Computed values

Within PET-OMat-S (machine-learned potential), B11 TiAu (P4/nmm) is found to have a unit-cell volume (4 atoms) of 68.50 Å³.
Within DFT-PBE, In2Al4AsPSb4 (P3m1) is found to have a unit-cell volume of 352.1 Å³, a number of atoms in the cell of 12 and a volume per atom of 29.34 Å³.
Within PET-OMat-S (machine-learned potential), AsB₃N₂ (P3m1) is found to have a unit-cell volume (6 atoms) of 49.91 Å³ and a volume per atom of 8.319 Å³.
Within HSEsol, AgCl₁₂Cs₄Sb₂ (P4/mmm) is found to have a unit-cell volume (Z = 1) of 571.1 Å³.
Within DFT (r2SCAN), AgMgPd₄ (Cmmm) is found to have a unit-cell volume (12 atoms) of 185.3 Å³.
Within DFT (r2SCAN), NaS₃SiSr₃ (P4̄2m) is found to have a unit-cell volume (Z = 4) of 860.8 Å³.
Within DFT-PBE, GeO₈SiSn₂ (P3) is found to have a unit-cell volume of 246.1 Å³ and a number of formula units Z of 1.
CuHfSn (P6₃mc) was studied in DFT (r2SCAN), where its unit-cell volume (Z = 2) equals 110.1 Å³.
Cd₂SSe (P3m1) was studied in PBEsol+U, where its unit-cell volume equals 105.9 Å³, its number of atoms in the cell equals 4 and its volume per atom equals 26.48 Å³.
Bi₅Ni₂ScY₂ (P4̄m2) was studied in r²SCAN+rVV10, where its unit-cell volume (Z = 4) equals 983.6 Å³.
Br₄CdCu (P2₁/c) was studied in r²SCAN+U+rVV10, where its unit-cell volume (12 atoms) equals 317.9 Å³ and its volume per atom equals 26.49 Å³.
Within optB88-vdW, PtHg2 (P4/mmm) is found to have a unit-cell volume of 69.12 Å³ and a number of atoms in the cell of 3.
TlSO2F (P21/m) was studied in hybrid DFT (HSE06), where its unit-cell volume equals 203.8 Å³ and its number of formula units Z equals 2.
O₅V₂ (C2/m) was studied in r²SCAN+rVV10, where its unit-cell volume (14 atoms) equals 172.8 Å³.
AlTe (R3m) was studied in DFT (LDA), where its unit-cell volume (hexagonal axes) equals 358.1 Å³ and its number of formula units Z equals 6.
Within DFT-PBEsol, NiSi₃Sr (I4mm) is found to have a unit-cell volume of 166.7 Å³ and a number of formula units Z of 2.
Within WC, Hg₄Mg₂SSe₅ (P3m1) is found to have a unit-cell volume of 330.2 Å³ and a number of formula units Z of 1.
Within DFT (r2SCAN), K2PdS2 (Cmc21) is found to have a unit-cell volume (20 atoms) of 498.1 Å³.
CsLiMnTe₂ (I4̄m2) was studied in r²SCAN+rVV10 (remark: not the ground state), where its unit-cell volume (Z = 2) equals 320.8 Å³ and its volume per atom equals 32.08 Å³.
O₅SU (P2₁/m) was studied in DFT (r2SCAN), where its unit-cell volume equals 224.8 Å³, its number of formula units Z equals 2 and its volume per atom equals 16.06 Å³.
AlN₅Sc₂Y₂ (R3m) was studied in MACE-MPA-0 (machine-learned potential), where its unit-cell volume (hexagonal axes) equals 365.5 Å³, its number of formula units Z equals 3 and its volume per atom equals 12.18 Å³.
Within DFT-PBEsol, OZn (F4̄3m) is found to have a unit-cell volume (Z = 4) of 94.76 Å³.
HfO₃Pb (P4mm) was studied in DFT-PBE, where its unit-cell volume (5 atoms) equals 72.57 Å³ and its volume per atom equals 14.51 Å³.
Within r²SCAN+rVV10, Au₂K₂Te₄Ti (P4₂/mcm) is found to have a unit-cell volume of 560.0 Å³ and a number of formula units Z of 2.
Within DFT (r2SCAN), AuBaO₂ (P6₃/mmc) is found to have a unit-cell volume of 186.9 Å³, a number of formula units Z of 2 and a volume per atom of 23.36 Å³.
BaGe₂Pd (Cmcm) was studied in DFT (r2SCAN), where its unit-cell volume (16 atoms) equals 376.8 Å³ and its volume per atom equals 23.55 Å³.
Within r²SCAN+rVV10, Pb2FeWO6 (P21/c) is found to have a unit-cell volume (20 atoms) of 251.6 Å³.
Within MACE-MPA-0 (machine-learned potential), Sb₄Sc₅Te (Immm) is found to have a unit-cell volume of 512.9 Å³, a number of formula units Z of 2 and a volume per atom of 25.65 Å³.
Within DFT-PBEsol, CoNiTi (Imma) is found to have a unit-cell volume of 142.8 Å³, a number of formula units Z of 4 and a volume per atom of 11.90 Å³.
orthorhombic perovskite KNbO₃ was studied in PET-MAD-S 1.6 (machine-learned potential), where its unit-cell volume (10 atoms) equals 131.1 Å³.
BiCa₂LiO (P4/mmm) was studied in DFT (LDA), where its unit-cell volume equals 96.32 Å³ and its number of formula units Z equals 1.
Na3Ni2SbO6 (C2/m) was studied in r²SCAN+U, where its unit-cell volume (Z = 2) equals 259.7 Å³ and its volume per atom equals 10.82 Å³.